Computed values

formula	space group	functional	result
Ti₃Fe₂Pd	P4/mmm, tetragonal	PBEsol	conventional cell volume (Z = 1) 80.13 Å³
CaLuZn₄	F4̄3m, cubic	PBEsol	cell volume V 434.5 Å³; number of atoms in the cell 24
SnSi₄C₅	I4̄m2, tetragonal	PBE	conventional cell volume 231.5 Å³; number of formula units Z 2; volume per atom 11.58 Å³
W₅TiAl₂	P4̄m2, tetragonal	PBEsol	conventional cell volume (8 atoms) 121.7 Å³; volume per atom 15.21 Å³
SrLaAuO₃	Cmcm, orthorhombic	r2SCAN	cell volume 457.7 Å³; number of formula units Z 4
In₂GaAs₂Sb	I4mm, tetragonal	PBE	cell volume (Z = 2) 292.8 Å³
CoNiBe3	P4/mmm	r2SCAN	volume of the conventional unit cell (Z = 2) 84.30 Å³
lisiguangite (BiCuPtS₃)	-	HSE06	conventional cell volume 493.2 Å³; number of atoms in the cell 24; volume per atom 20.55 Å³
TiRhPtAl	I4̄m2, tetragonal	PET-OMat-S (machine-learned potential)	volume of the unit cell 118.1 Å³; number of atoms in the cell 8
CaCu5-type SrCu₅	-	r2SCAN	volume of the conventional unit cell 94.51 Å³; number of formula units Z 1
La₂YbPd₂	Cmmm, orthorhombic	PBE	unit-cell volume 286.1 Å³; number of formula units Z 2; volume per atom 28.61 Å³
Fe₄GeSi₃	R3, rhombohedral	r2SCAN	unit cell volume (hexagonal axes) 274.1 Å³; number of formula units Z 3; volume per atom 11.42 Å³
TaW₆	C2/m, monoclinic	GFN1-xTB (tight binding)	unit-cell volume 232.3 Å³; number of atoms in the cell 14; volume per atom 16.59 Å³
La₂ThIn	P4/mmm, tetragonal	PBEsol	volume of the conventional unit cell 119.5 Å³; number of atoms in the cell 4
Na2ZnBr4	Pnma	PBEsol	unit cell volume (Z = 4) 823.8 Å³; volume per atom 29.42 Å³
NOF	P212121	r2SCAN+rVV10	unit cell volume (12 atoms) 160.6 Å³; volume per atom 13.38 Å³